Calculated properties

| formula | space group | theory | result |
|---|---|---|---|
| rhombohedral Y8AsTe4Se3 | #166 | r2SCAN+rVV10 | Y 4d PDOS per atom integrated over occupied states 2.2; As 4s PDOS per atom integrated over occupied states 1.5; occupied As 4s band center relative to the Fermi level -11.71 eV; As 4p PDOS per atom integrated over occupied states 3.9; occupied As 4p band center relative to the Fermi level -3.63 eV; Te 5s PDOS per atom integrated over occupied states 1.6 |
| tetragonal BaInGa | #129 | r2SCAN | Ga 4s PDOS per atom integrated over occupied states 1.4; occupied Ga 4s band center relative to the Fermi level -5.70 eV; Ga 4p PDOS per atom integrated over occupied states 2.6; occupied Ga 4p band center relative to the Fermi level -2.08 eV |
| orthorhombic Y3Mg4Au4 | #71 | r2SCAN | Y 4d PDOS per atom integrated over occupied states 2.3; occupied Y 4d band center relative to the Fermi level -2.20 eV; Au 5d PDOS per atom integrated over occupied states 9.7; occupied Au 5d band center relative to the Fermi level -5.17 eV |
| Nb3Ru4Ge | R-3m | r2SCAN | Nb 4d PDOS per atom integrated over occupied states 4.0; occupied Nb 4d band center relative to the Fermi level -3.38 eV; Ru 4d PDOS per atom integrated over occupied states 7.3; occupied Ru 4d band center relative to the Fermi level -3.33 eV; Ge 4s PDOS per atom integrated over occupied states 1.3; occupied Ge 4s band center relative to the Fermi level -10.24 eV |
| monoclinic Y4AuTeSe2 | #10 | r2SCAN+rVV10 | Te 5p PDOS per atom integrated over occupied states 4.5; occupied Te 5p band center relative to the Fermi level -4.26 eV; Se 4p PDOS per atom integrated over occupied states 4.6; occupied Se 4p band center relative to the Fermi level -4.77 eV |
| tetragonal VCoPdPt | #119 | r2SCAN | V 3d PDOS per atom integrated over occupied states 3.8; occupied V 3d band center relative to the Fermi level -2.15 eV; Co 3d PDOS per atom integrated over occupied states 7.7; occupied Co 3d band center relative to the Fermi level -2.49 eV; Pd 4d PDOS per atom integrated over occupied states 9.2; occupied Pd 4d band center relative to the Fermi level -3.72 eV |
| monoclinic Tl2InP2S7 | #12 | r2SCAN+rVV10 | P 3p PDOS per atom integrated over occupied states 2.9; S 3p PDOS per atom integrated over occupied states 4.5; DOS-weighted average of E − E_VBM over occupied S 3p states -2.36 eV |
| monoclinic AcTiTaO6 | #5 | r2SCAN | Ac 6d PDOS per atom integrated over occupied states 1.0; DOS-weighted average of E − E_VBM over occupied Ac 6d states -2.57 eV; Ac 5f PDOS per atom integrated over occupied states 0.4; DOS-weighted average of E − E_VBM over occupied Ac 5f states -1.92 eV; Ti 3d PDOS per atom integrated over occupied states 1.9; DOS-weighted average of E − E_VBM over occupied Ti 3d states -2.83 eV |
| C7H3Br2N | C2/m | r2SCAN+rVV10 | C 2p PDOS per atom integrated over occupied states 2.7; DOS-weighted average of E − E_VBM over occupied C 2p states -4.67 eV; H 1s PDOS per atom integrated over occupied states 0.7; DOS-weighted average of E − E_VBM over occupied H 1s states -5.42 eV; N 2p PDOS per atom integrated over occupied states 3.5; DOS-weighted average of E − E_VBM over occupied N 2p states -2.98 eV |
| monoclinic La5O4(TeO3)2Cl3 | #12 | r2SCAN | La 5d PDOS per atom integrated over occupied states 1.1; DOS-weighted average of E − E_VBM over occupied La 5d states -1.96 eV; La 4f PDOS per atom integrated over occupied states 0.2; DOS-weighted average of E − E_VBM over occupied La 4f states -1.05 eV; Te 5s PDOS per atom integrated over occupied states 1.3; DOS-weighted average of E − E_VBM over occupied Te 5s states -8.08 eV |
| monoclinic Rb2Ta3Cl9 | #12 | r2SCAN+rVV10 | Rb 4p PDOS per atom integrated over occupied states 6.0; DOS-weighted average of E − E_VBM over occupied Rb 4p states -11.02 eV; Ta 5d PDOS per atom integrated over occupied states 3.5; DOS-weighted average of E − E_VBM over occupied Ta 5d states -3.17 eV; Cl 3p PDOS per atom integrated over occupied states 5.4; DOS-weighted average of E − E_VBM over occupied Cl 3p states -4.48 eV |
| orthorhombic Ba2Ag3Ga5 | #72 | r2SCAN | Ga 4p PDOS per atom integrated over occupied states 2.5; occupied Ga 4p band center relative to the Fermi level -2.48 eV |
| monoclinic NiCrO4 | #12 | r2SCAN+U | Ni 3d PDOS per atom integrated over occupied states 8.1; DOS-weighted average of E − E_VBM over occupied Ni 3d states -2.64 eV; Cr 3d PDOS per atom integrated over occupied states 3.9; DOS-weighted average of E − E_VBM over occupied Cr 3d states -4.11 eV; O 2p PDOS per atom integrated over occupied states 4.8; DOS-weighted average of E − E_VBM over occupied O 2p states -2.87 eV |
| tetragonal V3IrPt2 | #123 | r2SCAN | V 3d PDOS per atom integrated over occupied states 3.9; occupied V 3d band center relative to the Fermi level -1.91 eV; Ir 5d PDOS per atom integrated over occupied states 7.9; occupied Ir 5d band center relative to the Fermi level -3.54 eV; Pt 5d PDOS per atom integrated over occupied states 8.9; occupied Pt 5d band center relative to the Fermi level -4.28 eV |
| monoclinic Ge(BF4)2 | #12 | r2SCAN+rVV10 | F 2p PDOS per atom integrated over occupied states 5.5; DOS-weighted average of E − E_VBM over occupied F 2p states -2.80 eV |
| monoclinic K3EuV2O8 | #11 | r2SCAN | K 3p PDOS per atom integrated over occupied states 6.0; DOS-weighted average of E − E_VBM over occupied K 3p states -11.58 eV; Eu 5d PDOS per atom integrated over occupied states 1.2; DOS-weighted average of E − E_VBM over occupied Eu 5d states -2.66 eV; Eu 4f PDOS per atom integrated over occupied states 6.2; DOS-weighted average of E − E_VBM over occupied Eu 4f states -0.84 eV |